r2SCAN predicts that KPbCoH6 [Cm, monoclinic] has a unit cell volume (18 atoms) of 219.0 Å³ and a volume per atom of 12.17 Å³.
r2SCAN predicts that cubic LaTiO3 [Pm-3m, cubic] has a unit cell volume (Z = 1) of 60.96 Å³ and a volume per atom of 12.19 Å³.
r2SCAN gives In2GaAlAs3P [Cm] a cell volume of 397.2 Å³, a number of formula units Z of 2 and a volume per atom of 24.83 Å³.
PBEsol+D3 gives ordered HgSe0.25Te0.75 [Pm, monoclinic] a volume of the conventional unit cell (8 atoms) of 259.1 Å³.
PBEsol predicts that PbCaHfSnO6 [F-43m, cubic] has a cell volume (Z = 4) of 537.8 Å³.
PBEsol gives HfWO4 [Cmmm, orthorhombic] a cell volume (12 atoms) of 141.9 Å³ and a volume per atom of 11.83 Å³.
r2SCAN predicts that Ni2AlSi [Fm-3m] has a cell volume V (16 atoms) of 178.4 Å³.
vdW-DF2 gives CaY6Li [P-6m2, hexagonal] a volume of the conventional unit cell (Z = 1) of 263.3 Å³ and a volume per atom of 32.91 Å³.
HSEsol predicts that Ag2O3 [Fdd2] has a cell volume V of 486.0 Å³, a number of atoms in the cell of 40 and a volume per atom of 12.15 Å³.
PET-OMAD-S (machine-learned potential) gives ordered Sn0.5Ge0.5Sb [P-3m1, trigonal] a cell volume V of 104.2 Å³ and a number of atoms in the cell of 4.
MACE-MPA-0+D3(BJ) (machine-learned potential) predicts that InTe [P63/mmc, hexagonal] has a volume of the conventional unit cell of 282.4 Å³ and a number of formula units Z of 4.
r2SCAN gives Hf3Ta4N7 [C2/m, monoclinic] a unit-cell volume (Z = 2) of 312.1 Å³.
PBEsol gives LuZrTi2P2 [I4mm, tetragonal] a volume of the unit cell (Z = 2) of 198.5 Å³.
PET-MAD-S 1.6 (machine-learned potential) predicts that 211 MAX phase Nb2AlC has a unit cell volume (8 atoms) of 116.3 Å³ and a volume per atom of 14.54 Å³.
LDA gives RbLiSe [P4/nmm, tetragonal] a unit-cell volume (Z = 2) of 146.5 Å³ and a volume per atom of 24.42 Å³.
rev-vdW-DF2 gives FeTe2 [P-3m1, trigonal] (remark: not the ground state) a cell volume of 68.41 Å³ and a number of formula units Z of 1.
r2SCAN+rVV10 gives Ag4CuI5 [P-1] a cell volume of 619.6 Å³ and a number of formula units Z of 2.
r2SCAN+rVV10 predicts that Ga4SnSb2Se [I-4] has a unit cell volume (Z = 2) of 440.5 Å³.
SevenNet-0 (machine-learned potential) gives CoNiSi2 [P4/mmm, tetragonal] (remark: doubtful: it relaxed to a cell whose proportions differ from the given one's by over 8%) a unit cell volume (4 atoms) of 44.75 Å³ and a volume per atom of 11.19 Å³.
PBE gives ordered In0.5Al0.5NO4 [C2, monoclinic] a unit cell volume of 280.2 Å³ and a number of atoms in the cell of 24.
PBEsol predicts that KCaAg8Au2 [Pmmm, orthorhombic] has a unit cell volume (12 atoms) of 246.4 Å³.
r2SCAN gives AcAl4 [Imma] a volume of the conventional unit cell (Z = 4) of 449.6 Å³ and a volume per atom of 22.48 Å³.
WC predicts that Ta4MoW5 [P4/mmm] has a unit-cell volume of 164.0 Å³ and a number of formula units Z of 1.
HSE06 predicts that BaHfAs2O8 [P-3, trigonal] has a unit cell volume of 191.4 Å³ and a number of atoms in the cell of 12.
EAM (force field) gives W5Mo4 [I4/mmm, tetragonal] a unit cell volume of 285.0 Å³, a number of atoms in the cell of 18 and a volume per atom of 15.83 Å³.
r2SCAN+rVV10 predicts that BaAg2SnSeS3 [P1, triclinic] has a volume of the unit cell (8 atoms) of 203.8 Å³ and a volume per atom of 25.48 Å³.
PBEsol gives CaSO4 [Pmn21, orthorhombic] a unit-cell volume of 153.1 Å³, a number of formula units Z of 2 and a volume per atom of 12.76 Å³.
PBEsol predicts that CaLiO2 [P4/mmm] has a conventional cell volume (Z = 1) of 45.07 Å³.
PET-OMAD-S (machine-learned potential) gives ZnGeN2 [P3m1, trigonal] a unit cell volume (4 atoms) of 45.99 Å³.
MACE-MPA-0 (machine-learned potential) predicts that Cr9Co2Ir [Immm, orthorhombic] has a volume of the conventional unit cell (24 atoms) of 283.2 Å³ and a volume per atom of 11.80 Å³.
r2SCAN gives K3CuF6 [Ia-3, cubic] a unit cell volume of 1387 Å³ and a number of atoms in the cell of 80.
r2SCAN+rVV10 predicts that CaAl2Se4 [Cccm] has a conventional cell volume of 697.8 Å³ and a number of atoms in the cell of 28.